Calculated properties

r2SCAN+U predicts that Ba$_2$LaCr$_2$TaO$_8$ [P4/mmm] has an in-plane (ab) electron effective mass of 0.31 m_0.
HSE predicts that ScPt$_2$Cd [P4/mmm] (at the lattice parameters of ScPt$_2$Zn) has a density of electronic states g(E) within roughly 0.2 eV on either side of the Fermi level of 0.183 states/eV per atom and an average Fermi velocity of 10.85 10⁵ m/s.
r²SCAN gives the (01-12) face of Sc$_4$Ir$_3$Zn [R-3m] (IrZn termination above 2 Sc) a work function of 4.0 eV.
r2SCAN with HSE06 band edges gives a vacancy on the oxygen sublattice in Bi$_2$MgO$_5$ [Pbca] (8c site (0.03, 0.68, 0.69)) (remark: further charges may be stable) a N$_{unpaired}$ (q = +2) of 0.00, a N$_{unpaired}$ (q = +1) of 1 and a N$_{unpaired}$ (q = 0) of 0.00.